Computed values

Compound	Symmetry	Theory	MLIP energy of the lowest competing structure found relative to the crystal (both relaxed with the same MLIP) [meV per atom]
orthorhombic FePd2Te2	Ibam, No. 72	the learned potential PET-OMATPES	3
NaNi2BeAs	P4/nmm	the learned potential PET-OMATPES	-5